Computed values

Crystal, Space group, Method, Result
Cs2CuPdF6, I4/mmm, r²SCAN+rVV10, cell volume V (Z = 2) 315.2 Å³
AuIn₃, Fm3̄m, PBE, cell volume V (16 atoms) 393.5 Å³; volume per atom 24.59 Å³
NaGeSbO₅, C2/c, r2SCAN, cell volume V (Z = 4) 395.2 Å³
ZrHf2B6, P6/mmm, WC, cell volume V 89.08 Å³; number of formula units Z 1
CoRu6, R-3m, PBEsol, cell volume V (hexagonal axes) 273.1 Å³; number of formula units Z 3
HfTa4Si3, I4/mcm, PET-OMat-S (machine-learned potential), cell volume V 522.2 Å³; number of atoms in the cell 32
Cd₄SSeTe₂, Cm, Stillinger-Weber (force field), cell volume V 478.9 Å³; number of formula units Z 2
In2GaNSb2, P3m1, r2SCAN, cell volume V (6 atoms) 156.1 Å³
Ag₂MgBa₃, P4/mmm, HISS, cell volume V 227.8 Å³; number of atoms in the cell 6
Pt2ZrSe4, P21/m, r²SCAN+rVV10, cell volume V 280.8 Å³; number of formula units Z 2; volume per atom 20.06 Å³
HfGeTe₂Se, C2/m, r²SCAN+rVV10, cell volume V 578.4 Å³; number of formula units Z 4; volume per atom 28.92 Å³
AlGaCuF₇, Cc, r²SCAN+D4, cell volume V 478.8 Å³; number of formula units Z 4
Al₃Fe₃PtRu₂Ti₃, Imm2, HSEsol, cell volume V (Z = 2) 306.8 Å³
SrPtSn2, Cmcm, PBEsol, cell volume V (Z = 4) 411.7 Å³; volume per atom 25.73 Å³
V₂ScLuO₈, I4̄, PBEsol, cell volume V (24 atoms) 257.6 Å³; volume per atom 10.73 Å³
Cu₂MoTiGe₄, P4mm, PBEsol, cell volume V 114.7 Å³; number of atoms in the cell 8